Q: What does DFT-PBEsol give for SnTaCu (space group P6_3/mmc)?
A: The lowest optical phonon at the zone centre (negative if imaginary) is 77.04 cm⁻¹.

Q: What does r²SCAN+D3(BJ)-ATM give for rhombohedral perovskite NbKO3 (+1.5% shear strain between [11-20] and [1-100])?
A: The lowest optical phonon at the zone centre (negative if imaginary) is 182.1 cm⁻¹, the mean electronic relative permittivity is 4.935 and the long-wavelength refractive index (mean over directions) is 2.221.
Experiment gives unstrained NbKO3 (Amm2) an electronic permittivity of 4.5 (single crystal, at 1060 nm, square of refractive index at 1.06 um) and a refractive index of 2.3.

Task: estimate the DFT-HSE06 result for Ag3AsSe4 (space group P-43m) (-2.4% biaxial strain in the (111) plane, other dimensions held).
Answer: lowest optical phonon at the zone centre (negative if imaginary) -28.97 cm⁻¹

Task: estimate the DFT-r2SCAN result for GeSiC (space group Cm).
Answer: lowest optical phonon at the zone centre (negative if imaginary) 126.1 cm⁻¹

Task: estimate the PET-MAD-S 1.6 (machine-learned potential) result for WC-type TaN (-0.75% biaxial strain in the (10-10) plane).
Answer: lowest optical phonon at the zone centre (negative if imaginary) 504.2 cm⁻¹

Q: What does DFT-PBEsol give for SnZr3 (space group Pm-3m)?
A: The lowest optical phonon at the zone centre (negative if imaginary) is 148.9 cm⁻¹.

Q: What does PET-OMAD-S (machine-learned potential) give for Sr4GeTeI2 (space group P2/m) (+3% uniaxial strain along [100], other dimensions held)?
A: The lowest optical phonon at the zone centre (negative if imaginary) is 20.55 cm⁻¹.

Task: estimate the PET-OMAD-S (machine-learned potential) result for VMo2NbSe8 (space group P2/m).
Answer: lowest optical phonon at the zone centre (negative if imaginary) 81.61 cm⁻¹

Q: What does DFT-PBEsol give for SrBaS2O8 (space group R-3)?
A: The lowest optical phonon at the zone centre (negative if imaginary) is 66.39 cm⁻¹, the mean electronic relative permittivity is 2.760, the long-wavelength refractive index (mean over directions) is 1.661 and the birefringence (extraordinary less ordinary index) is -0.024.

Q: What does PET-OMat-S (machine-learned potential) give for MoTa4 (space group I4/m)?
A: The lowest optical phonon at the zone centre (negative if imaginary) is 107.5 cm⁻¹.

Task: estimate the DFT-PBEsol result for AlScPAs (space group R3m).
Answer: lowest optical phonon at the zone centre (negative if imaginary) 19.14 cm⁻¹, mean electronic relative permittivity 9.378 and long-wavelength refractive index (mean over directions) 3.062

Task: estimate the DFT-r2SCAN result for Al2CaO4 (space group Fd-3m).
Answer: lowest optical phonon at the zone centre (negative if imaginary) 230.9 cm⁻¹, mean electronic relative permittivity 3.143, long-wavelength refractive index (mean over directions) 1.773 and birefringence (extraordinary less ordinary index) 0.000
When Al2CaO4 (P21/c) is measured, the refractive index is 1.643 (at 589 nm) and the size of the birefringence is 0.02 (single crystal, at 589 nm).

Q: What does DFT-PBEsol give for Ga3SbNAs3 (space group Pmm2) (on the lattice of Ga3AlNAs3)?
A: The lowest optical phonon at the zone centre (negative if imaginary) is -61.61 cm⁻¹.

Q: What does PET-OMAD-S (machine-learned potential) give for Cu2BeGeTe4 (space group I-42m)?
A: The lowest optical phonon at the zone centre (negative if imaginary) is 63.12 cm⁻¹.

Q: What does DFT-PBEsol give for GaV4Ge (space group P4/mmm)?
A: The lowest optical phonon at the zone centre (negative if imaginary) is 135.8 cm⁻¹.

Task: estimate the DFT-PBEsol result for Ga5PAsSb3 (space group R3m) (-0.8% biaxial strain in the (10-10) plane).
Answer: lowest optical phonon at the zone centre (negative if imaginary) 34.12 cm⁻¹